According to r2SCAN+rVV10, amorphous AlSiOxNy (Al:Si = 50:50, O:N = 62:38) (remark: a learned potential made the glass) has a S_vib at T = 300 K of 1.47 k_B per atom and a zero-point vibrational energy (ZPVE) of 101 meV atom⁻¹.

At the r2SCAN+rVV10 level, amorphous C0.62Si0.38 (2.567 g/cc) (remark: a learned potential made the glass) shows a S_vib at T = 300 K of 1.21 k_B per atom and a zero-point vibrational energy (ZPVE) of 112 meV atom⁻¹.

According to r2SCAN+rVV10, amorphous Ge50Sb10Sn10Te30 (remark: a learned potential made the glass) has a S_vib at T = 300 K of 5.17 k_B per atom and a zero-point vibrational energy (ZPVE) of 23.4 meV atom⁻¹.

According to r2SCAN+rVV10, amorphous B–C–H (15 at.% B, 61 at.% C and 24 at.% H, 2.814 g/cc) (remark: a learned potential made the glass; the glass is under strong stress) has a S_vib at T = 300 K of 0.440 k_B per atom and a zero-point vibrational energy (ZPVE) of 205 meV atom⁻¹.

According to r2SCAN+rVV10, amorphous Si–C–H (10 at.% Si, 75 at.% C and 15 at.% H, 2.399 g/cc) (remark: a learned potential made the glass) has a S_vib at T = 300 K of 0.741 k_B per atom and a zero-point vibrational energy (ZPVE) of 173 meV atom⁻¹.

At the r2SCAN+rVV10 level, amorphous Si62Al38 oxide (remark: a learned potential made the glass) shows a S_vib at T = 300 K of 1.72 k_B per atom and a zero-point vibrational energy (ZPVE) of 99.7 meV atom⁻¹.

According to r2SCAN+rVV10, amorphous In0.48Sn0.45Ga0.07O1.72 (remark: a learned potential made the glass) has a S_vib at T = 300 K of 2.51 k_B per atom and a zero-point vibrational energy (ZPVE) of 65.1 meV atom⁻¹.

According to r2SCAN+rVV10, amorphous Al38La32Hf30 oxide (remark: a learned potential made the glass) has a S_vib at T = 300 K of 2.38 k_B per atom and a zero-point vibrational energy (ZPVE) of 70.2 meV atom⁻¹.

According to r2SCAN+rVV10, amorphous Ti0.53Ta0.3Nb0.11Si0.06O2.205 (remark: a learned potential made the glass) has a S_vib at T = 300 K of 2.16 k_B per atom and a zero-point vibrational energy (ZPVE) of 75.4 meV atom⁻¹.

According to r2SCAN+rVV10, amorphous In0.48Ga0.36Sn0.16O1.58 (remark: a learned potential made the glass) has a S_vib at T = 300 K of 2.51 k_B per atom and a zero-point vibrational energy (ZPVE) of 65.5 meV atom⁻¹.

According to DFT-r2SCAN, amorphous Fe0.63Nb0.13B0.24 (remark: a learned potential made the glass) has a S_vib at T = 300 K of 2.98 k_B per atom and a zero-point vibrational energy (ZPVE) of 50.5 meV atom⁻¹.

At the r2SCAN+rVV10 level, amorphous B41Al40Si19 oxide (remark: a learned potential made the glass) shows a S_vib at T = 300 K of 1.60 k_B per atom and a zero-point vibrational energy (ZPVE) of 109 meV atom⁻¹.

At the r2SCAN+rVV10 level, amorphous Sn0.71Zn0.22Ga0.07O1.745 (remark: a learned potential made the glass) shows a S_vib at T = 300 K of 2.43 k_B per atom and a zero-point vibrational energy (ZPVE) of 67.2 meV atom⁻¹.

At the DFT-r2SCAN level, amorphous Ni0.6W0.09Si0.09N0.22 (remark: a learned potential made the glass) shows a S_vib at T = 300 K of 3.15 k_B per atom and a zero-point vibrational energy (ZPVE) of 50.5 meV atom⁻¹.

According to r2SCAN+rVV10, amorphous Ge0.17Te0.64Se0.19 (remark: a learned potential made the glass) has a S_vib at T = 300 K of 5.71 k_B per atom and a zero-point vibrational energy (ZPVE) of 20.6 meV atom⁻¹.

According to r2SCAN+rVV10, amorphous Ge0.72La0.05Te0.23O1.975 (remark: a learned potential made the glass) has a S_vib at T = 300 K of 2.47 k_B per atom and a zero-point vibrational energy (ZPVE) of 73.9 meV atom⁻¹.

At the r2SCAN+rVV10 level, amorphous SiLaBGeOx (Si:La:B:Ge = 50:21:19:10) (remark: a learned potential made the glass) shows a S_vib at T = 300 K of 2.01 k_B per atom and a zero-point vibrational energy (ZPVE) of 95.8 meV atom⁻¹.

At the r2SCAN+rVV10 level, amorphous B78C13H9 at 2.095 g/cm³ (remark: a learned potential made the glass) shows a S_vib at T = 300 K of 0.832 k_B per atom and a zero-point vibrational energy (ZPVE) of 136 meV atom⁻¹.

According to DFT-r2SCAN, amorphous Mo0.51Y0.2Zr0.17Al0.12 (remark: a learned potential made the glass) has a S_vib at T = 300 K of 4.26 k_B per atom and a zero-point vibrational energy (ZPVE) of 29.4 meV atom⁻¹.

At the DFT-r2SCAN level, amorphous Co0.63Ni0.23Nb0.14 (remark: a learned potential made the glass) shows a S_vib at T = 300 K of 3.70 k_B per atom and a zero-point vibrational energy (ZPVE) of 34.9 meV atom⁻¹.

At the DFT-r2SCAN level, amorphous Fe55B20Co20Y5 (remark: a learned potential made the glass) shows a S_vib at T = 300 K of 3.08 k_B per atom and a zero-point vibrational energy (ZPVE) of 47.5 meV atom⁻¹.

At the r2SCAN+rVV10 level, amorphous Ga21Se79 (remark: a learned potential made the glass) shows a S_vib at T = 300 K of 4.97 k_B per atom and a zero-point vibrational energy (ZPVE) of 26.3 meV atom⁻¹.

At the DFT-r2SCAN level, amorphous Cu0.57Y0.43 (remark: a learned potential made the glass) shows a S_vib at T = 300 K of 4.91 k_B per atom and a zero-point vibrational energy (ZPVE) of 23.1 meV atom⁻¹.

At the r2SCAN+rVV10 level, amorphous Ti54Nb26Bi20 oxide (remark: a learned potential made the glass) shows a S_vib at T = 300 K of 2.38 k_B per atom and a zero-point vibrational energy (ZPVE) of 69.5 meV atom⁻¹.

According to DFT-r2SCAN, amorphous Co0.55Fe0.18Sc0.05B0.22 (remark: a learned potential made the glass) has a S_vib at T = 300 K of 3.01 k_B per atom and a zero-point vibrational energy (ZPVE) of 49.5 meV atom⁻¹.

At the DFT-r2SCAN level, amorphous Ti0.28Mg0.23Cu0.21N0.28 (remark: a learned potential made the glass; the alloy has partly unmixed; some cells are partly ordered) shows a S_vib at T = 300 K of 2.87 k_B per atom and a zero-point vibrational energy (ZPVE) of 54.2 meV atom⁻¹.

According to DFT-r2SCAN, amorphous W0.35Ni0.25B0.15P0.25 (remark: a learned potential made the glass) has a S_vib at T = 300 K of 3.26 k_B per atom and a zero-point vibrational energy (ZPVE) of 47.8 meV atom⁻¹.

According to r2SCAN+rVV10, amorphous Ge0.11Sb0.31Se0.25S0.33 (remark: a learned potential made the glass) has a S_vib at T = 300 K of 4.73 k_B per atom and a zero-point vibrational energy (ZPVE) of 29.5 meV atom⁻¹.

At the r2SCAN+rVV10 level, amorphous HfAlTiOx (Hf:Al:Ti = 70:21:9) (remark: a learned potential made the glass) shows a S_vib at T = 300 K of 2.25 k_B per atom and a zero-point vibrational energy (ZPVE) of 72.7 meV atom⁻¹.

According to r2SCAN+rVV10, amorphous Ta0.71Zr0.29O2.355 (remark: a learned potential made the glass) has a S_vib at T = 300 K of 2.41 k_B per atom and a zero-point vibrational energy (ZPVE) of 70.8 meV atom⁻¹.

According to r2SCAN+rVV10, amorphous Si58Ca33Zr9 oxide (remark: a learned potential made the glass) has a S_vib at T = 300 K of 2.01 k_B per atom and a zero-point vibrational energy (ZPVE) of 88.5 meV atom⁻¹.

According to r2SCAN+rVV10, amorphous Zn0.8Ge0.2O1.2 (remark: a learned potential made the glass) has a S_vib at T = 300 K of 2.72 k_B per atom and a zero-point vibrational energy (ZPVE) of 63.0 meV atom⁻¹.